Calculated properties

According to WC, Sr2MgMoO6 in P-1 (remark: doubtful: it includes the strain energy of another functional's geometry) has a formation energy from the elements of -2.8 eV atom⁻¹. According to AFQMC on cohesion (against r²SCAN), Rh2O3(II)-type Al₂O₃ has an auxiliary-field quantum Monte Carlo correction to the cohesive energy of 0.00 eV atom⁻¹.